Simulation summary

r2SCAN predicts that Hf2Pd2GaBi [I-42d, tetragonal] has an electric field gradient (EFG) Vzz at hafnium nuclei of 8.65 ×10²¹ V/m², a Hf quadrupolar asymmetry parameter ηQ of 0.85, a magnitude of CQ(Hf) of 705 MHz, a frequency of the uppermost Hf NQR line of 139 MHz, an electric field gradient (EFG) Vzz at gallium nuclei of -1.45 ×10²¹ V/m² and a Ga quadrupolar asymmetry parameter ηQ of 0.00.
r2SCAN gives Ba3In2Sn3 [Cmcm, orthorhombic] an E_form of -0.69 eV per atom.
r²SCAN+rVV10 gives ZrN (100) on top of YOF (0001) (remark: this method failed a lab check: work of separation) an ideal work of separation of 0.90 J m⁻².
r2SCAN gives V3GaN [Cmcm, orthorhombic] an E_form of -0.77 eV per atom.